DFT results

1. Na₂AsPS₄ in P1: PBEsol volume of the conventional unit cell (8 atoms) 181.0 Å³, volume per atom 22.62 Å³
2. Tl₂MnCoCl₆ in P3̄m1: PBE volume of the conventional unit cell 263.1 Å³, number of atoms in the cell 10, volume per atom 26.31 Å³
3. Ba₂Cu₂O₃ in P1̄: r2SCAN volume of the conventional unit cell 147.7 Å³, number of formula units Z 1
4. zinc-blende CdS in F-43m: SCAN volume of the conventional unit cell 202.0 Å³, number of atoms in the cell 8, volume per atom 25.26 Å³
5. WSSe in Cm: PBE+D3(BJ) volume of the conventional unit cell 224.0 Å³, number of formula units Z 4, volume per atom 18.67 Å³
6. body-centered cubic molybdenum: r2SCAN volume of the conventional unit cell 31.40 Å³, number of atoms in the cell 2
7. TlAl₂F₇ in Cmcm: r2SCAN+rVV10 volume of the conventional unit cell 528.0 Å³, number of atoms in the cell 40
8. VI₂ (vanadium diiodide) in P3̄m1: PET-OMat-S+D3(BJ) (machine-learned potential) volume of the conventional unit cell (Z = 1) 91.78 Å³
9. antifluorite sodium selenide: PBEsol volume of the conventional unit cell 310.8 Å³, number of formula units Z 4
10. NaIrSSe in R3m: LDA volume of the conventional unit cell (hexagonal axes, Z = 3) 222.7 Å³, volume per atom 18.56 Å³
11. Cs₂TiPCl in P6̄m2: r2SCAN volume of the conventional unit cell 186.3 Å³, number of formula units Z 1
12. CsNi(CN)₂Cl in I4/mmm: r2SCAN volume of the conventional unit cell 557.5 Å³, number of atoms in the cell 28, volume per atom 19.91 Å³